{"formula": "CaSiAsBr3", "sg": "P3m1", "xc": "HSE06", "calculated smallest direct gap [eV]": 2.48}
{"formula": "Al2ClF5", "sg": "Cmcm, No. 63", "xc": "r2SCAN+rVV10", "incompressibility [GPa]": 30}
{"formula": "BaNa2Pb", "sg": "F-43m, No. 216", "xc": "r2SCAN", "magnetic moment per atom [Bohr magnetons per atom]": 0.00}
{"formula": "Cs3Sn3Bi", "sg": "R3c", "xc": "HSE06", "calculated smallest direct gap [eV]": 1.60}
{"formula": "As2CaNi2", "sg": "I4/mmm, No. 139", "xc": "PBEsol", "enthalpy of formation [eV/atom]": -0.71}
{"formula": "Ba2O6PaPu", "sg": "Fm-3m, No. 225", "xc": "r2SCAN", "max. atomic moment [μ_B]": 4.26, "magnetization [T]": 0.00, "energetic preference for ferromagnetism over the lowest-lying alternative ordering [meV per magnetic atom]": -1}
{"formula": "Li2PdTe", "sg": "Fm-3m, No. 225", "xc": "r2SCAN+rVV10", "crystallographic density Dx [g/cm^3]": 6.35, "energy relative to competing phases [meV/atom]": 244, "E_coh [eV/atom]": 3.19, "electronic DOS g(EF) [per eV per atom]": 0.30}
{"formula": "MoTc3AlB4", "sg": "Pmm2", "xc": "HSE06", "enthalpy of formation [eV/atom]": -0.53}
{"formula": "ordered LiEuSb0.5As0.5", "sg": "P21/m, No. 11", "xc": "r2SCAN", "crystallographic density Dx [g/cm^3]": 5.95, "energy relative to competing phases [meV/atom]": 14, "E_coh [eV/atom]": 3.30, "electronic DOS g(EF) [per eV per atom]": 0.12}
{"formula": "rock-salt NZr", "case": "-1% biaxial strain in the (001) plane", "xc": "PBEsol", "remark": "without LO-TO splitting", "highest phonon wavenumber at q = 0 (without LO–TO splitting) [cm-1]": 529}
{"formula": "AuErGe", "sg": "P63mc, No. 186", "xc": "PBE", "enthalpy of formation [eV/atom]": -0.82}
{"formula": "F5Sb", "sg": "C2/m, No. 12", "xc": "r2SCAN+D4", "magnetic moment per atom [Bohr magnetons per atom]": 0.00}